Calculated properties

monoclinic Na2TlIrCl8 in P2/m
functional: r²SCAN+rVV10
theoretical SOC-corrected minimum direct gap: 0.93 eV

HfSc3Co2 in Fmm2
functional: DFT (PBEsol)
minimum optical phonon frequency ω_min at the Γ point (imaginary modes negative): 100.3 1/cm

CuPd(110) on top of Sc2O3(110) (bixbyite structure)
functional: r²SCAN+rVV10 with HSE06 band edges
n-type Schottky barrier height: 2.59 eV

orthorhombic Rb2Li3AlO4 in Ibam
functional: r²SCAN shifted to the HSE06 gap
direct absorption onset at α = 1 μm⁻¹: 6.26 eV
theoretical absorption onset energy minus bandgap: 0.53 eV
direct absorption onset at α = 10 μm⁻¹: 6.92 eV
direct optical absorption coefficient α at λ = 589 nm: 0.00 per μm
photovoltaic efficiency limit of a 0.5 μm film from direct optical transitions: 0.0 %

hexagonal SiC in P63/mmc
functional: r²SCANh
theoretical direct band gap: 2.80 eV
D_calc: 3.06 g/cm³
decomposition energy ΔEd (compound minus competing phases): 385 meV per atom
experimental value: SiC (3C, F-43m): smallest direct gap 6.0 eV (298 K); SiC (moissanite (hexagonal), P63mc): density 3.2 g/cm³

cubic Fe2Ni21B6 in Fm-3m
functional: DFT (r2SCAN)
saturation magnetic polarisation Js: 0.47 T
spin polarization at the Fermi level: -33 %

monoclinic Sc8C2O (110) in C2/m, t_film = 5.6 Å
functional: hybrid DFT (HSE06)
density of electronic states g(E) within roughly 0.2 eV on either side of the Fermi level: 0.692 states/eV per atom

trigonal TiWNi2Zn2 in P-3m1
functional: hybrid DFT (HSE06)
density of electronic states g(E) within roughly 0.2 eV on either side of the Fermi level: 0.211 states/eV per atom
Hill shear modulus: 84.98 GPa
Young's modulus (Voigt–Reuss–Hill average): 220.4 GPa
C11: 323.7 GPa
C12: 120.7 GPa
C13: 85.94 GPa

rhombohedral Mn4PuS8 in R-3m
functional: hybrid DFT (HSE06)
theoretical single-spin-channel band gap: 2.48 eV

Ti6CN2 in P42/mnm
functional: DFT (r2SCAN)
superconducting critical temperature Tc at μ* = 0.10: 0.35 K
superconducting critical temperature Tc at μ* = 0.16: 0.00 K

Sb(0001)/SnO2(101)
functional: r²SCAN+rVV10
remark: this method failed a lab check: work of separation
work of separation W_sep: 0.644 J/m²

cubic LuNi4Au in F-43m
functional: DFT (r2SCAN)
main component Vzz of the EFG tensor at Lu: 0.00 ×10²¹ V/m²
main component Vzz of the EFG tensor at Ni: 0.36 ×10²¹ V/m²
asymmetry parameter of the electric field gradient at Ni: 0.00
modulus of the nickel nuclear quadrupole coupling e²Qq/h: 1.42 MHz
highest NQR transition frequency for Ni: 0.711 MHz
main component Vzz of the EFG tensor at Au: 0.00 ×10²¹ V/m²

orthorhombic LiSr2Si3 in Fddd
functional: DFT (r2SCAN)
free-carrier plasma frequency: 0.33 eV
rms Fermi velocity ⟨v_F²⟩^(1/2): 1.34 ×10⁵ m/s
ρ·λ: 650 ×10⁻¹⁶ Ω m²
minimum plasma frequency: 0.25 eV
largest principal plasma frequency: 0.41 eV
ρλ product along the best axis: 440 ×10⁻¹⁶ Ω m²

monoclinic Rb2Pb2PaS6 in C2/m
functional: r²SCAN+rVV10
interband ε2 at 0.5 eV: 4.7
interband ε2 at 0.75 eV: 0.90
interband ε2 at 1 eV: 1.8
interband ε2 at 1.25 eV: 1.6
interband ε2 at 1.5 eV: 0.94
interband ε2 at 2 eV: 0.34

Pd2Si(10-10)/GdVO4(100)
functional: r²SCAN+rVV10
remark: this method failed a lab check: work of separation
work of separation W_sep: 0.978 J/m²

Sr2MgIr3Sn4 in P-4m2
functional: DFT (r2SCAN)
width of the energy range where the principal components of Re ε differ in sign: 0.00 eV
avg. Im ε_inter for λ from 800 to 2500 nm: 38